Compound, Symmetry, Method, Calculated onset above band gap [eV], Onset of direct absorption at 10 per μm [eV], Direct absorption at 589 nm [per μm], Efficiency of an ideal solar cell 0.5 μm thick by direct absorption [%]
ReY3O7, C222_1, r2SCAN shifted to the HSE06 gap, 0.18, 3.16, 1.7, 15.8